Simulation summary

| Formula | Space group | Method | Average Bader volume of K [Å3] | Average Bader volume of Ba [Å3] | Average Bader volume of In [Å3] | Average Bader volume of As [Å3] |
|---|---|---|---|---|---|---|
| K2BaInAs2 | Pmc21 | r²SCAN+rVV10 | 23.8 | 29.0 | 29.9 | 42.8 |